r²SCAN+rVV10 run on amorphous Ti54Bi46 oxide (remark: a learned potential made the glass) finished: optical dielectric constant = 5.50, static dielectric constant κ = 32.3
r²SCAN+rVV10 run on a-Pb₀.₄₆W₀.₄Te₀.₁₄O₁.₉₄ (remark: a learned potential made the glass; the cells have voids) finished: optical dielectric constant = 4.08, static dielectric constant κ = 19.4
r²SCAN+rVV10 run on a-Zr₀.₇₉Ti₀.₂₁Ox (remark: a learned potential made the glass) finished: optical dielectric constant = 4.98, static dielectric constant κ = 25.6
r²SCAN+rVV10 run on a-O-Zn-Sn (20 at.% Zn and 20 at.% Sn, balance O) (remark: a learned potential made the glass) finished: optical dielectric constant = 4.34, static dielectric constant κ = 15.9
r²SCAN+rVV10 run on amorphous Al77Si23 oxynitride with 50% N (remark: a learned potential made the glass) finished: optical dielectric constant = 3.53, static dielectric constant κ = 9.34
r²SCAN+rVV10 run on a-Si₀.₈₁Zr₀.₁₉Ox (remark: a learned potential made the glass) finished: optical dielectric constant = 2.48, static dielectric constant κ = 5.45
r²SCAN+rVV10 run on amorphous silicon barium aluminum oxynitride (Si₀.₃₅Ba₀.₃₃Al₀.₃₂O₁.₀₂₅N₀.₃₂₄) (remark: a learned potential made the glass) finished: optical dielectric constant = 3.10, static dielectric constant κ = 10.8
r²SCAN+rVV10 run on a-SnInGaOx (Sn:In:Ga = 71:20:9) (remark: a learned potential made the glass) finished: optical dielectric constant = 4.34, static dielectric constant κ = 15.0
r²SCAN+rVV10 run on amorphous Si56Al22B22 oxynitride with 22% N (remark: a learned potential made the glass) finished: optical dielectric constant = 2.58, static dielectric constant κ = 5.05
r²SCAN+rVV10 run on a-Hf₀.₅Si₀.₂₃Lu₀.₁₆Al₀.₁₁O₁.₈₆ (remark: a learned potential made the glass) finished: optical dielectric constant = 3.49, static dielectric constant κ = 12.8